DFT results

crystal & symmetry & method & result \\
\hline
NbSi4C5 & P3m1 & GFN1-xTB (tight binding) & conventional cell volume 118.0 Å³; number of formula units Z 1 \\
Ta2Pd4Au3 & C2/m & MS-B86bl & conventional cell volume (Z = 2) 283.8 Å³ \\
Al3GaS4Se2 & Cm & DFT (LDA) & conventional cell volume 465.3 Å³; number of formula units Z 2 \\
PbSi5Ge6 & C222 & DFT-r2SCAN & conventional cell volume (24 atoms) 544.2 Å³; volume per atom 22.68 Å³ \\
Ca2BiNbO6 & Amm2 & DFT-r2SCAN & conventional cell volume 420.2 Å³; number of formula units Z 2; volume per atom 21.01 Å³ \\
Zn6S2Te3Se & P1 & DFT-PBEsol & conventional cell volume (12 atoms) 285.5 Å³ \\
KBa3Bi4O12 & Im-3m & DFT-r2SCAN & conventional cell volume (Z = 2) 647.2 Å³ \\
LaCo2Ge2 & I4/mmm & r²SCAN+rVV10 & conventional cell volume 168.0 Å³; number of atoms in the cell 10 \\